Computed values

formula	symmetry	system	method	remark	result	measured
rhombohedral ordered Na0.25Li0.75AuBr2	R-3m	-1.2% equibiaxial strain in (0001)	r2SCAN meta-GGA	-	computed smallest direct gap 3.034 eV	-
tetragonal Au4Ag3Mg	I4/mmm	-	r2SCAN meta-GGA	-	interband ε2 (0.5 eV) 67; interband ε2 (0.75 eV) 23; interband ε2 (1 eV) 12; interband ε2 (1.25 eV) 8.1; interband ε2 (1.5 eV) 7.2; interband ε2 (2 eV) 5.0	-
triclinic Au13Pt2	P-1	neutral interstitial platinum (Pt_i), 30-atom simulation cell	HSE06 hybrid DFT	-	density of states within about 0.4 eV of the Fermi level 0.262 states/eV per atom	-
trigonal Np2AsON	P3m1	-	r2SCAN meta-GGA	-	absorption of a small sphere in water (400 to 700 nm) 14 μm²/μm³; absorption of a small sphere in water (700 to 1350 nm) 4.4 μm²/μm³	-
cubic AgAuYCa	F-43m	-	GGA-PBEsol	-	lowest optical phonon at the zone centre (negative if imaginary) 58.64 cm⁻¹; electron-phonon coupling constant λ 0.400; electrons' mean free path at 300 K 6.624 nm	-
orthorhombic TiHf2N3	Immm	-	r2SCAN meta-GGA	-	nearest neighbours (Hf–N) 2.21 Å; nearest neighbours (Ti–N) 2.22 Å	-
Ca2Ni4GaSn3	P-4m2	-	r2SCAN meta-GGA	-	energy of formation -0.40 eV/atom	-
cubic SnZr3O8	P-43m	-	r2SCAN meta-GGA	signs depend on the cell's orientation	Pockels coefficient (r41) 3.08 pm/V	-
C13H18N2O6	P-1	-	HSE06 hybrid DFT	-	computed least direct gap 4.05 eV; computed band gap with spin-orbit coupling 4.05 eV	-
tetragonal YTeF	P4/nmm	-	r2SCAN shifted to the HSE06 gap	-	refractive index at long wavelengths 2.60; electronic permittivity 6.76; refractive index at 589 nm 2.88; birefringence at long wavelengths 0.479; birefringence at 589 nm 0.665; onset of direct absorption at 1 per μm 1.73 eV	-
tetragonal InAu4La2Ge3	P-4m2	-	r2SCAN meta-GGA	-	permittivity at 633 nm (ε1) -1.1; permittivity at 633 nm (ε2) 23	-
BaFeF5	C2/c	-	HSE06 hybrid DFT	-	sizes of the largest moments within atomic spheres (Fe) 4.10 μB; sizes of the largest moments within atomic spheres (F) 0.10 μB	-
orthorhombic ordered GeSe0.75S0.25 (110)	Pmn21	GeS-terminated, with GeSe beneath	r2SCAN meta-GGA	-	surface energy 0.13 J/m2	-
LaNiCu	C2/m	-	r2SCAN meta-GGA	-	electrons per atom (filled shells, La 5d) 2.4; band centre from the Fermi level (filled shells, La 5d) -2.29 eV; electrons per atom (filled shells, La 4f) 0.2; band centre from the Fermi level (filled shells, La 4f) -1.80 eV; electrons per atom (filled shells, Ni 3d) 8.9; band centre from the Fermi level (filled shells, Ni 3d) -1.79 eV	-
ZrSiO4	I41/amd	Ti migration by the interstitial mechanism, zircon-type, charge +4	r2SCAN meta-GGA	In r2SCAN a form with the displaced host atom further from the guest, or the host further rearranged, lies up to 0.6 eV below the lowest compact form; The two barriers count from different forms, which explains most of their difference	migration barrier (along [0 0 1]) 0.59 eV; upper bound on the migration barrier (in all three dimensions) 1.38 eV	-
rhombohedral RaPb2C2O6F2	R-3m	-	r2SCAN+rVV10	-	mean electron mass 1.30 m_e	-
Nb2V3Ir	P63/mmc	-	r2SCAN meta-GGA	-	mean Bader basin volume (Nb) 15.7 Å³; mean Bader basin volume (V) 12.3 Å³; mean Bader basin volume (Ir) 22.8 Å³	-
monoclinic In2Ag3Ni	P2/m	-	HSE06 hybrid DFT	without LO-TO splitting	top optical phonon 183 cm-1	-
PdCuAu5	Cmmm	-	r2SCAN meta-GGA	-	states at Fermi level with spin-orbit coupling 0.33 per eV per atom	-
tetragonal AuCuZr2	P4mm	-	r2SCAN meta-GGA	-	shear modulus 53.8 GPa; Young's modulus 142 GPa; Poisson ratio 0.32; density 9.85 g/cm³; hydrostatic bulk modulus 130 GPa; universal anisotropy index 0.34	-
hexagonal cadmium telluride (CdTe)	P6422	indium atom occupying a cadmium lattice site (In_Cd)	r2SCAN+rVV10 with HSE06 band edges	-	transition level above valence band (+1/0) 0.92 eV; transition level below conduction band (+1/0) 0.00 eV	CdTe (F-43m): defect level below the conduction band = 14.5 meV (for In, donor, Cd site, Hall effect), defect level below the conduction band = 14 meV, or 0.014 eV (for In, donor)
wollastonite (CaSiO3)	P-1	-	r2SCAN meta-GGA	-	elastic constant (C11) 191 GPa; elastic constant (C12) 55.8 GPa; elastic constant (C13) 55.6 GPa; elastic constant (C22) 207 GPa; elastic constant (C23) 71.6 GPa; elastic constant (C33) 167 GPa	-
gillespite II (FeBaSi4O10)	-	-	r2SCAN+U	-	electron mass (along a) 0.51 m_e; electron mass (along b) 0.53 m_e; electron mass (along c) 0.56 m_e	-
orthorhombic ordered BaZn0.5Cd1.5Ge2	C222	-	PET-MAD-S 1.6 (machine-learned potential)	-	bulk modulus 49 GPa	-